First-principles data

formula, symmetry, method, result
tetragonal ScZr2In, "I4/mmm, no. 139", DFT-r2SCAN, hull distance 30 meV/atom; cohesive energy of the solid 4.75 eV/atom; N(EF) 0.74 per eV per atom; band-structure Sommerfeld coefficient γ_band 6.92 mJ/(mol K²); density ρ 6.31 g/cm³
L21 Zr2TiAl, -, PBEsol+DMFT, electronic specific heat coefficient Cel/T 33.372 mJ/(mol K²)
hexagonal Cs3V2Br9, "P6_3/mmc, no. 194", r2SCAN+U+rVV10, "constant-volume heat capacity (Cv, 50 K) 193 J/(mol K); constant-volume heat capacity (Cv, 100 K) 280 J/(mol K); constant-volume heat capacity (Cv, 200 K) 326 J/(mol K); constant-volume heat capacity (Cv, 298 K) 339 J/(mol K); constant-volume heat capacity (Cv, 600 K) 346 J/(mol K); constant-volume heat capacity (Cv, 1000 K) 349 J/(mol K)"
LaRuB2, Cmcm, DFT-r2SCAN, hull distance 120 meV/atom; cohesive energy of the solid 6.11 eV/atom; N(EF) 0.43 per eV per atom; band-structure Sommerfeld coefficient γ_band 4.00 mJ/(mol K²); density ρ 7.53 g/cm³
orthorhombic Co3Cu5, "Pmm2, no. 25", PBEsol+DMFT, electronic specific heat coefficient Cel/T 75.704 mJ/(mol K²)
orthorhombic Fe2YO, "Imma, no. 74", PBEsol+DMFT, electronic specific heat coefficient Cel/T 59.92 mJ/(mol K²)
hexagonal Pt2Sn3, "P6_3/mmc, no. 194", DFT-r2SCAN, entropy of lattice vibrations at 50 K 34.0 J/(mol K); entropy of lattice vibrations at 100 K 89.5 J/(mol K); entropy of lattice vibrations at 200 K 165.0 J/(mol K); entropy of lattice vibrations at 298 K 213.0 J/(mol K); entropy of lattice vibrations at 600 K 298.5 J/(mol K); entropy of lattice vibrations at 1000 K 362.0 J/(mol K)
orthorhombic ScZr2Bi, "Cmcm, no. 63", "a learned potential, harmonic, at constant volume, without any electrons' part, on a structure that the potential relaxed and DFT didn't", harmonic heat capacity at 298 K by a learned potential 95.6 J/(mol K)
SrMg, Pm-3m, DFT-r2SCAN, "constant-volume heat capacity (Cv, 50 K) 24.4 J/(mol K); constant-volume heat capacity (Cv, 100 K) 40.0 J/(mol K); constant-volume heat capacity (Cv, 200 K) 47.0 J/(mol K); constant-volume heat capacity (Cv, 298 K) 48.6 J/(mol K); constant-volume heat capacity (Cv, 600 K) 49.6 J/(mol K); constant-volume heat capacity (Cv, 1000 K) 49.8 J/(mol K)"
monoclinic Hf2CuSi, "P2_1/m, no. 11", DFT-r2SCAN, hull distance 55 meV/atom; cohesive energy of the solid 5.88 eV/atom; N(EF) 0.72 per eV per atom; band-structure Sommerfeld coefficient γ_band 6.76 mJ/(mol K²); density ρ 10.84 g/cm³; E_form (SOC) -0.563 eV/atom
langasite-type barium tantalum gallium silicate (Ba3Ga3TaSi2O14), -, DFT-r2SCAN, "constant-volume heat capacity (Cv, 50 K) 87 J/(mol K); constant-volume heat capacity (Cv, 100 K) 200 J/(mol K); constant-volume heat capacity (Cv, 200 K) 340 J/(mol K); constant-volume heat capacity (Cv, 298 K) 423 J/(mol K); constant-volume heat capacity (Cv, 600 K) 520 J/(mol K); constant-volume heat capacity (Cv, 1000 K) 552 J/(mol K)"
tetragonal Fe2NiPdN, "P4/mmm, no. 123", DFT-r2SCAN, hull distance 0.0 meV/atom; cohesive energy of the solid 4.73 eV/atom; N(EF) 0.63 per eV per atom; band-structure Sommerfeld coefficient γ_band 7.40 mJ/(mol K²); density ρ 8.60 g/cm³